DFT results

Q: What does r2SCAN with spin-orbit coupling give for Mn<sub>2</sub>MoF<sub>7</sub> in #5?
A: The net canted moment per magnetic ion is 0.031 μB and the angle of spin canting is 0.31 deg.